Calculated properties

orthorhombic TiNb$_{12}$In$_{3}$ [Pmmm] by r²SCAN → absorption of a small sphere in water (400 to 700 nm) 13 μm²/μm³, absorption of a small sphere in water (700 to 1350 nm) 3.9 μm²/μm³
tetragonal V$_{2}$Ni$_{9}$Sn [P4/mmm] by r²SCAN → absorption of a small sphere in water (400 to 700 nm) 10 μm²/μm³, absorption of a small sphere in water (700 to 1350 nm) 2.4 μm²/μm³
monoclinic MgPt$_{6}$Al$_{5}$ [C2/m] by r²SCAN → absorption of a small sphere in water (400 to 700 nm) 20 μm²/μm³, absorption of a small sphere in water (700 to 1350 nm) 5.9 μm²/μm³
orthorhombic Zr$_{2}$NiP [Amm2] by r²SCAN → absorption of a small sphere in water (400 to 700 nm) 15 μm²/μm³, absorption of a small sphere in water (700 to 1350 nm) 5.5 μm²/μm³
tetragonal YMg$_{4}$Rh$_{2}$ [P4$_{2}$/mnm] by r²SCAN → absorption of a small sphere in water (400 to 700 nm) 19 μm²/μm³, absorption of a small sphere in water (700 to 1350 nm) 4.8 μm²/μm³
hcp elemental erbium by r²SCAN → absorption of a small sphere in water (400 to 700 nm) 16 μm²/μm³, absorption of a small sphere in water (700 to 1350 nm) 5.8 μm²/μm³
Zr7Zn [Fm-3m] by r²SCAN → absorption of a small sphere in water (400 to 700 nm) 16 μm²/μm³, absorption of a small sphere in water (700 to 1350 nm) 3.8 μm²/μm³
HfTa5 [Cmmm] by r²SCAN → absorption of a small sphere in water (400 to 700 nm) 21 μm²/μm³, absorption of a small sphere in water (700 to 1350 nm) 3.1 μm²/μm³
Fe3Si [P63/mmc] by r²SCAN → absorption of a small sphere in water (400 to 700 nm) 15 μm²/μm³, absorption of a small sphere in water (700 to 1350 nm) 5.6 μm²/μm³
monoclinic Mg$_{2}$Rh$_{3}$Ir$_{3}$B$_{4}$ [Pm] by r²SCAN → absorption of a small sphere in water (400 to 700 nm) 15 μm²/μm³, absorption of a small sphere in water (700 to 1350 nm) 7.2 μm²/μm³
ZrNbCo [Fddd] by r²SCAN → absorption of a small sphere in water (400 to 700 nm) 12 μm²/μm³, absorption of a small sphere in water (700 to 1350 nm) 3.5 μm²/μm³
orthorhombic HfPt$_{6}$Zn$_{5}$ [Cmmm] by r²SCAN → absorption of a small sphere in water (400 to 700 nm) 14 μm²/μm³, absorption of a small sphere in water (700 to 1350 nm) 5.0 μm²/μm³
AgHg2GaSe4 [I-42m] by r2SCAN+rVV10 → absorption of a small sphere in water (400 to 700 nm) 9.5 μm²/μm³, absorption of a small sphere in water (700 to 1350 nm) 2.2 μm²/μm³
Sc2Co3Ir [R-3m] by r²SCAN → absorption of a small sphere in water (400 to 700 nm) 13 μm²/μm³, absorption of a small sphere in water (700 to 1350 nm) 3.9 μm²/μm³
tetragonal YPd$_{2}$Ga$_{2}$ [I4/mmm] by r²SCAN → absorption of a small sphere in water (400 to 700 nm) 29 μm²/μm³, absorption of a small sphere in water (700 to 1350 nm) 3.4 μm²/μm³
MgCoIr [Imma] by r²SCAN → absorption of a small sphere in water (400 to 700 nm) 14 μm²/μm³, absorption of a small sphere in water (700 to 1350 nm) 4.2 μm²/μm³